First-principles data

When Li2EuGeS4 in I-42m (at 600 K) is calculated with r²SCAN, the 50% quantile of the κL-weighted phonon frequency distribution for a 100 nm grain size is 57 cm⁻¹ and the 90% quantile of the κL-weighted phonon frequency distribution for a 100 nm grain size is 201 cm⁻¹.
We ran HSE06 on interstitial selenium (Seᵢ) in antifluorite Na₂Se in Fm3̄m, cubic (remark: further charges may be stable) and found that its E(2+/0) - E_VBM is 0.45 eV, its E_CBM - E(2+/0) is 2.59 eV, its E(0/2-) - E_VBM is 2.53 eV and its E_CBM - E(0/2-) is 0.52 eV.
When a monoclinic La₆N₃SeS₂(100) slab in C2/m, monoclinic (terminated by La over NS) is calculated with r²SCAN, the work function φ is 1.85 eV.
We ran r²SCAN on LaRu2Al5 in Immm and found that its enthalpy of formation is -0.58 eV per atom.
We ran PET-OMAD-S (machine-learned potential) on La3YS4 in Cmmm (remark: without LO-TO splitting) and found that its maximum zone-center phonon frequency (no LO-TO splitting) is 284 cm⁻¹.
When K2Sn2O3 in Pmmn is calculated with r²SCAN+rVV10, the enthalpy of formation is -1.63 eV per atom.
We ran HSE06 on rhombohedral WK₃O₃F₃ in R3, rhombohedral and found that its calculated band gap Eg is 6.21 eV. When WK3O3F3 (monoclinic, Cm) is measured, the band gap is 4.3 eV (298 K).
When platinum digermanide (010) deposited on scandium antimonide (100) is calculated with r²SCAN+rVV10, the work of interfacial separation is 1.26 J/m², the shortest distance across the interface is 2.81 angstrom and the ΔΦ (PtGe₂ relative to ScSb) is 0.45 eV.
We ran r²SCAN on Ca5Rh3 in P63/mcm and found that its 450 nm reflectance is 45 %, its 550 nm reflectance is 46 %, its 633 nm reflectance is 52 % and its 650 nm reflectance is 53 %.
We ran r²SCAN+rVV10 with HSE06 band edges on the oxygen vacancy (V_O) in tetragonal Bi₂Sr₄O in I4/mmm, tetragonal (remark: further charges may be stable; By its imaginary polar vibration the perfect crystal would distort at 0 K, and these numbers are for the undistorted form) and found that its full width at half maximum of the emission band at 300 K for hole capture at charge 0 is 0.29 eV.
We ran HSE06 on an orthorhombic Mn₂YO₅(100) slab in Pbam, orthorhombic (terminated by O over O and Y, from the bulk band edges) and found that its surface electron affinity (EA) is 3.40 eV.
We ran MACE-MPA-0 (machine-learned potential) on Sr2AgSi in Amm2 (remark: doubtful: it relaxed to a cell whose proportions differ from the given one's by over 8%) and found that its bulk modulus B0 is 34 GPa.
When mobile holes (h⁺) in cubic Ca₆Si₂NF in Fm3̄m, cubic is calculated with HSE06 with spin–orbit coupling, the thermoelectric power (TEP) at 900 K with doping of 1e+18 per cubic centimetre is 328 μV/K, the thermoelectric power (TEP) at 900 K with doping of 1e+19 per cubic centimetre is 386 μV/K, the thermoelectric power (TEP) at 900 K with doping of 1e+20 per cubic centimetre is 205 μV/K and the thermoelectric power (TEP) at 900 K with doping of 1e+21 per cubic centimetre is 79 μV/K.
We ran HSE06 on a monoclinic SbO₅P(001) slab in C2/c, monoclinic (terminated by half a layer of Sb over O, from the bulk band edges) and found that its surface ionization potential (IP) is 8.82 eV.
We ran r²SCAN+rVV10 on orthorhombic MgCs₂Cl₄ in Pnma, orthorhombic and found that its density is 3.08 g/cc, its decomposition energy ΔEd (compound minus competing phases) is 30 meV per atom and its atomisation energy per atom is 3.55 eV per atom.
We ran the study of doping limits (r²SCAN, against HSE06's band edges) on monoclinic CdAg₂SiTeSe₃ in Cm, monoclinic and found that its CBM energy minus n-type Fermi-level pinning energy is 0.38 eV, its p-type pinning level E_pin − E_VBM is 0.08 eV and its max(n-type doping limit below CBM, p-type doping limit above VBM) is 0.38 eV.